## TaCrF6 (I4/mmm)
r²SCAN results
enthalpy of formation: -3.03 eV atom⁻¹

## Sc3AsTe2 (C2/m)
r²SCAN results
Sc 3d PDOS at EF (states/eV/Sc atom): 1.03
As 4s PDOS at EF (states/eV/As atom): 0.004
As 4p PDOS at EF (states/eV/As atom): 0.035
Te 5s PDOS at EF (states/eV/Te atom): 0.004
Te 5p PDOS at EF (states/eV/Te atom): 0.065

## Ag2CuLa3 (Cmmm)
r²SCAN results
⟨q_Bader⟩(La): 1.27 e
⟨q_Bader⟩(Cu): -1.32 e
⟨q_Bader⟩(Ag): -1.24 e

## WC-type TaC
r²SCAN results
density ρ: 13.87 g cm⁻³
cohesive energy: 8.05 eV atom⁻¹
DOS(EF): 0.379 per eV per atom
experiment: TaC (B1, Fm-3m): cohesive energy 1635 kJ/mol; TaC (NaCl type, Fm-3m): density 14.5 g/cm³ (X-ray density)

## IrRuBa2O6 (R-3m)
r²SCAN results
antiferromagnetic ordering temperature: 219 K
magnetic transition temperature (MFA): 333 K
Weiss constant θ: -254 K
width of the magnon spectrum: 64 meV
maximum spin-wave velocity: 41 km s⁻¹
slowest magnon speed: 25 km s⁻¹

## ZnSrC (C2/m)
r²SCAN results
Im ε_inter at ħω = 0.5 eV: 20
Im ε_inter at ħω = 0.75 eV: 7.7
Im ε_inter at ħω = 1 eV: 6.8
Im ε_inter at ħω = 1.25 eV: 8.0
Im ε_inter at ħω = 1.5 eV: 9.0
Im ε_inter at ħω = 2 eV: 5.2

## hcp Fe (P6_3/mmc), biaxial ε∥ = -1.5%, (11-20) plane
r²SCAN results
softest optical mode frequency at q = 0 (negative if unstable): 252.8 cm-1

## NiCeGe2 (Cmcm)
r²SCAN results
Ce 5d orbital occupancy per atom: 2.3
barycentre of the filled part of the Ce 5d band referenced to the Fermi energy: -2.79 eV
Ce 4f orbital occupancy per atom: 1.1
barycentre of the filled part of the Ce 4f band referenced to the Fermi energy: -0.45 eV
Ni 3d orbital occupancy per atom: 8.9
barycentre of the filled part of the Ni 3d band referenced to the Fermi energy: -2.28 eV